First-principles data

r2SCAN+rVV10 gives Hf–Y–O glass (19.8 at.% Hf, 16.2 at.% Y and 64 at.% O) (remark: a learned potential made the glass) a gravimetric density of 7.702 g/cm^3, an E-modulus of 132.148 GPa, a mean cation coordination number of 6.477, a bond length averaged over all bonds of 2.201 Å and an energy of formation ΔEf of -3.808 eV per atom.

r²SCAN gives TiNiY glass (atomic ratio Ti:Ni:Y = 58:36:6) (remark: a learned potential made the glass) a gravimetric density of 5.842 g/cm^3 and an energy of formation ΔEf of -0.180 eV per atom.

r2SCAN+rVV10 gives CaGeTe2 in R-3m a volumetric mass density of 5.20 g/cm^3, a formation energy with respect to competing phases of 101 meV per atom and a crystal binding energy relative to isolated atoms of 3.70 eV per atom.

r²SCAN predicts that dizirconium carbide (Zr2C) in P-3m1 has a volumetric mass density of 6.18 g/cm^3.

r2SCAN+U predicts that samarium orthoferrite (SmFeO3) in R3c has a volumetric mass density of 7.21 g/cm^3 and a formation energy with respect to competing phases of 40 meV per atom. In experiments on SmFeO3 (orthorhombic, Pnma), the density is 7.26 g/cm³.

r²SCAN predicts that O16P5Ti2 in P2/c has a volumetric mass density of 2.55 g/cm^3, a formation energy with respect to competing phases of 12 meV per atom and a crystal binding energy relative to isolated atoms of 5.71 eV per atom.

r²SCAN gives Rb2Be2Br5Cl in Cm a volumetric mass density of 3.322 g/cm^3, a nearest-neighbor distance averaged over all atoms of 2.409 Å, an a of 14.03 Å, a lattice constant b of 7.379 Å, a c of 6.025 Å and a cell angle beta (conventional cell) of 91.08 °.

r²SCAN gives InN2Sc in Pmma a volumetric mass density of 5.55 g/cm^3, a formation energy with respect to competing phases of 144 meV per atom and a crystal binding energy relative to isolated atoms of 5.00 eV per atom.

r2SCAN+rVV10 predicts that GeSe9 glass (remark: a learned potential made the glass) has a specific mass of 4.22 g/cm^3.

r²SCAN gives CuGaPt2 in Cmcm (no spin) a volumetric mass density of 15.61 g/cm^3, a crystal binding energy relative to isolated atoms of 5.03 eV per atom and a total DOS at the Fermi energy of 0.241 per eV per atom.

r²SCAN predicts that C54 TiGe2 in Fddd has a volumetric mass density of 6.71 g/cm^3, a formation energy with respect to competing phases of 52 meV per atom and a total DOS at the Fermi energy of 0.33 per eV per atom. Measurements on TiGe2 (Fddd) find a density of 6.69 g/cm³ (TiSi2 type, X-ray).

r²SCAN predicts that Ca6Sr in R-3 has a volumetric mass density of 1.74 g/cm^3.

r2SCAN+rVV10 gives calcite-type indium borate in R-3c a volumetric mass density of 5.54 g/cm^3, a formation energy with respect to competing phases of -93 meV per atom and a crystal binding energy relative to isolated atoms of 5.84 eV per atom.

r²SCAN gives P3SbSn2Zn2 in C2 a volumetric mass density of 4.92 g/cm^3, a formation energy with respect to competing phases of 34 meV per atom and a crystal binding energy relative to isolated atoms of 2.97 eV per atom.

r²SCAN predicts that MoCo glass (atomic ratio Mo:Co = 77:23) (remark: a learned potential made the glass) has a gravimetric density of 9.830 g/cm^3, a mean coordination number ⟨r⟩ of 12.78, a bond length averaged over all bonds of 2.794 Å and an energy of formation ΔEf of 0.304 eV per atom.

r²SCAN gives Ta3VMn4 in P4/mmm a volumetric mass density of 12 g/cm^3.

r2SCAN+U predicts that eta-manganese(II) nitride in I4/mmm has a volumetric mass density of 5.61 g/cm^3, a formation energy with respect to competing phases of -71 meV per atom and a total DOS at the Fermi energy of 0.15 per eV per atom.

r2SCAN+rVV10 gives Al–Y–Hf–O glass (24 at.% Al, 8.1 at.% Y, 6.6 at.% Hf and 61.3 at.% O) (remark: a learned potential made the glass) a gravimetric density of 4.952 g/cm^3, an E-modulus of 141.161 GPa, a mean cation coordination number of 5.276, a bond length averaged over all bonds of 2.005 Å and an energy of formation ΔEf of -3.458 eV per atom.

r²SCAN predicts that HfO(OH)2 in P21/c has a volumetric mass density of 7.20 g/cm^3, a formation energy with respect to competing phases of 43 meV per atom and a crystal binding energy relative to isolated atoms of 5.64 eV per atom.

r²SCAN predicts that La2MgCd in P4/mmm has a volumetric mass density of 5.579 g/cm^3, a nearest-neighbor distance averaged over all atoms of 3.415 Å, an a of 3.963 Å, a c of 7.857 Å and a mean bond length between the Mg site and its 8 nearest neighbours of 3.436 Å.

HSE gives AgCaCuSb2Sr3 in Pmm2 (1 + 1 superlattice) a volumetric mass density of 4.974 g/cm^3, a nearest-neighbor distance averaged over all atoms of 3.359 Å, an a of 5.522 Å, a lattice constant b of 5.542 Å, a c of 7.831 Å and a Cu–neighbour distance averaged over the 14 closest atoms of 3.608 Å.

r2SCAN+rVV10 predicts that amorphous Ga37Sn30Si22Zn11 oxide (remark: a learned potential made the glass) has a gravimetric density of 5.003 g/cm^3, an E-modulus of 101 GPa, a mean cation coordination number of 4.80, a bond length averaged over all bonds of 1.915 Å and an energy of formation ΔEf of -2.08 eV per atom.

r2SCAN+U predicts that CsMo2Br6Cl in I41/amd has a volumetric mass density of 4.46 g/cm^3 and a formation energy with respect to competing phases of 67 meV per atom.

r2SCAN+rVV10 gives SbTeSe glass (atomic ratio Sb:Te:Se = 57:28:15) (remark: a learned potential made the glass) a gravimetric density of 5.855 g/cm^3, an E-modulus of 24.995 GPa, a mean coordination number ⟨r⟩ of 2.720, a bond length averaged over all bonds of 2.844 Å and an energy of formation ΔEf of -0.002 eV per atom.